Nb8PdSi2Sb4 in I-42m, No. 121
functional: r2SCAN meta-GGA
shear modulus: 78.6 GPa
elastic modulus (E): 202 GPa
Poisson's ratio ν: 0.29
mass density: 8.41 g/cm^3
K: 159 GPa
universal elastic anisotropy index: 0.09